GGA-PBEsol run on Mg3ZnS4 (P-43m) finished: unit cell volume (8 atoms) = 173.5 Å³
r²SCAN+D3(BJ) run on magnesium metastannate (MgSnO₃) (P2₁/m, #11) finished: unit cell volume (10 atoms) = 135.6 Å³